Computed values

As2Se3, nanosheet, uniaxially strained by +1.6% along a shortest lattice vector by PBEsol → transverse in-plane strain ε_trans -0.392 %